Computed values

Compound	Space group	System	measured	Method	Remark	Result
Y-Zn-Al compound Y3ZnAl2	P-3m1	-	-	r²SCAN	-	ε2 at 3 eV excluding the intraband (Drude) term 16; ε2 at 5 eV excluding the intraband (Drude) term 4.3
Mg3Ga2S6 (magnesium gallium sulfide)	R3	-	-	r²SCAN	signs depend on the cell's orientation	r11^ion -0.39 pm/V; r13^ion 0.13 pm/V; r51^ion -0.03 pm/V; r33^ion 0.24 pm/V; r41^ion 0.13 pm/V; r22^ion -0.09 pm/V
magnesium germanium nitride (MgGeN2)	Cm	-	MgGeN2 (Pna21): density = 4.41 g/cm³ (X-ray density, X-ray powder diffraction)	r²SCAN	-	E_hull 99 meV/atom; E_coh 4.43 eV atom⁻¹; ρ_calc 4.40 g/cm3
rhombohedral BiFeO3	R3c	-1% biaxial strain in the (11-20) plane	BiFeO3 (perovskite): saturation moment per atom = 0.01 μB (in a saturating field, 5 K, weak ferromagnetism of canted antiferromagnet, epitaxial film, SQUID magnetometry)	r²SCAN	-	net spin moment 0.0 Bohr magnetons per atom